KBaPuO4 [I4mm]
functional: r2SCAN
energy above the convex hull: 0.0 meV atom⁻¹
cohesion energy: 5.36 eV atom⁻¹
ρ: 6.37 g/cm3
formation energy with SOC: -2.911 eV atom⁻¹

K2CeAs2O6 [P-3m1]
functional: r2SCAN
energy above the convex hull: 34 meV atom⁻¹
cohesion energy: 4.78 eV atom⁻¹
ρ: 3.64 g/cm3

defect stannite ZnGa2S4
functional: r2SCAN
energy above the convex hull: 9 meV atom⁻¹
cohesion energy: 3.59 eV atom⁻¹
ρ: 3.80 g/cm3
expt.: ZnGa2S4 (defect chalcopyrite (uncertain)): density = 3.8 g/cm³

Y2SnCl8 [C2/m]
functional: r2SCAN+rVV10
energy above the convex hull: 57 meV atom⁻¹
cohesion energy: 4.30 eV atom⁻¹
ρ: 3.43 g/cm3
formation energy with SOC: -2.240 eV atom⁻¹

GdAtCl2 [C2/m]
functional: r2SCAN+rVV10
energy above the convex hull: 49 meV atom⁻¹
ρ: 5.05 g/cm3
formation energy with SOC: -2.133 eV atom⁻¹

Li3Co2H9 [P63/mmc]
functional: r2SCAN
energy above the convex hull: 58 meV atom⁻¹
cohesion energy: 2.73 eV atom⁻¹
ρ: 2.38 g/cm3

BaPr2Sc2O7 [P4_2/mnm]
functional: r2SCAN
remark: 4f levels left out
energy above the convex hull: 0.0 meV atom⁻¹
ρ: 5.95 g/cm3

Cu3In2(PO4)4 [P2_1/c]
functional: r2SCAN
energy above the convex hull: 2 meV atom⁻¹
cohesion energy: 4.97 eV atom⁻¹
ρ: 4.49 g/cm3
expt.: density = 4.519 g/cm³ (monoclinic, calculated from X-ray cell)

NaCm2F9 [Cc]
functional: r2SCAN
energy above the convex hull: 0.0 meV atom⁻¹
cohesion energy: 4.77 eV atom⁻¹
ρ: 7.00 g/cm3
M_tot: 12 μB per formula unit
formation energy with SOC: -3.436 eV atom⁻¹

Tl2MnGeCl6 [R-3]
functional: r2SCAN+U+rVV10
energy above the convex hull: 41 meV atom⁻¹
ρ: 4.78 g/cm3
formation energy with SOC: -1.177 eV atom⁻¹

LaBi3Cr4O12 [Pm]
functional: r2SCAN+U
energy above the convex hull: 18 meV atom⁻¹
ρ: 8.27 g/cm3
formation energy with SOC: -2.112 eV atom⁻¹

ZnMnSnO4 [P4_122]
functional: r2SCAN+U
energy above the convex hull: 0.0 meV atom⁻¹
ρ: 5.93 g/cm3
formation energy with SOC: -1.903 eV atom⁻¹